Calculated properties

r2SCAN+rVV10 predicts that the (111) face of Te$_{4}$S (C2, #5) has a surface energy of 0.29 J/m².